Calculated properties

amorphous Si70Zr21B9 oxynitride with 16% N by r2SCAN+rVV10 (remark: a learned potential made the glass) -> mean Born effective charge of boron 2.14 e, mean Born effective charge of nitrogen -2.20 e, mean Born effective charge of oxygen -1.86 e, mean Born effective charge of silicon 3.35 e, mean Born effective charge of zirconium 4.37 e
hexagonal Zr₂IrGa₃ [P6₃/mmc] by r²SCAN (remark: metallic, and in good metals electrons carry most of the heat) -> K/G 1.84, v_l 5.25 km/s, transverse sound velocity 2.95 km/s, average acoustic velocity 3.28 km/s, Debye temperature (Θ_D) 382 K, minimum phonon thermal conductivity 0.95 W/(m K)
orthorhombic TlEuBr₃ [Cmcm] by r2SCAN+rVV10 -> E_above_hull 32 meV atom⁻¹, cohesive energy (E_coh) 3.60 eV atom⁻¹, theoretical density 5.84 g/cm³, heat of formation with spin-orbit effects included -1.724 eV atom⁻¹
Mg2TiO3 [P63/mmc], temperature: 300 by r²SCAN -> largest principal value of the r2SCAN BTE lattice thermal conductivity tensor at 300 K 46.83 W/(m K), mean κ_lat at 300 K with no phonon–isotope scattering (r2SCAN phonon BTE) 47.51 W/(m K), four-phonon contribution to the total scattering rate of heat-carrying phonons at 300 K (BTE, r2SCAN) 6.8 %, phonon mean free path at which the normalized cumulative κ_L reaches 0.5 (BTE with r2SCAN, T = 300 K) 29.0 nm, lattice thermal conductivity κ_a at 300 K from r2SCAN BTE calculations 46.83 W/(m K), component of the lattice thermal conductivity tensor along b at 300 K (DFT-r2SCAN, BTE) 46.83 W/(m K)